We ran r2SCAN on ω-Zr (P6/mmm) (at 600 K) and found that its median vg of heat-carrying phonons along the direction of lowest κ is 1.8 km/s and its median phonon lifetime (heat-carrying modes, minimum-κ direction) is 4.5 ps.
We ran r2SCAN on PdMgTeO6 (P-31c, no. 163) (absolute temperature 600 K) and found that its median vg of heat-carrying phonons along the direction of lowest κ is 2.1 km/s and its median phonon lifetime (heat-carrying modes, minimum-κ direction) is 6.0 ps.
When AlSrGeH (P3m1, no. 156) (absolute temperature 600 K) is calculated with r2SCAN, the median velocity of the phonons responsible for heat conduction is 2.5 km/s.
When TiSe3 (titanium selenide) (P2_1/m, no. 11) (absolute temperature 300 K) is calculated with r2SCAN+rVV10, the median heat-carrier speed in the most thermally conductive direction is 2.1 km/s and the median heat-carrier lifetime in the most thermally conductive direction is 5.9 ps.
We ran r2SCAN+rVV10 on CmHCl2 (R3m) (at 300 K) and found that its median vg of heat-carrying phonons along the direction of lowest κ is 1.2 km/s and its median phonon lifetime (heat-carrying modes, minimum-κ direction) is 51 ps.
When InB4O7 (Pmn2_1, no. 31) (absolute temperature 300 K) is calculated with r2SCAN, the median heat-carrier speed in the most thermally conductive direction is 2.6 km/s and the median heat-carrier lifetime in the most thermally conductive direction is 2.7 ps.
When TaN (tantalum nitride) (I4_1md, no. 109) (absolute temperature 300 K) is calculated with r2SCAN, the median vg of heat-carrying phonons along the direction of lowest κ is 2.0 km/s and the median phonon lifetime (heat-carrying modes, minimum-κ direction) is 170 ps.
When K2MgZn2Se4 (C2/m) (at 300 K) is calculated with r2SCAN+rVV10, the median vg of heat-carrying phonons along the direction of lowest κ is 1.3 km/s and the median phonon lifetime (heat-carrying modes, minimum-κ direction) is 5.1 ps.
When 1T-HfS2 (P-3m1) (at 300 K) is calculated with r2SCAN+rVV10, the median heat-carrier speed in the most thermally conductive direction is 2.5 km/s and the median heat-carrier lifetime in the most thermally conductive direction is 24 ps.
When CsNbO3 (cesium niobium oxide) (P2_1/c, no. 14) (absolute temperature 300 K) is calculated with r2SCAN, the median vg of heat-carrying phonons along the direction of lowest κ is 0.86 km/s and the median phonon lifetime (heat-carrying modes, minimum-κ direction) is 5.8 ps.
We ran r2SCAN+rVV10 on W3MoS8 (tungsten molybdenum sulfide) (P-6m2, no. 187) (absolute temperature 300 K) and found that its median vg of heat-carrying phonons along the direction of lowest κ is 1.5 km/s and its median phonon lifetime (heat-carrying modes, minimum-κ direction) is 230 ps.
When Ca3AlAs3 (Pnma) (at 600 K) is calculated with r2SCAN, the median heat-carrier speed in the most thermally conductive direction is 1.8 km/s and the median heat-carrier lifetime in the most thermally conductive direction is 2.7 ps.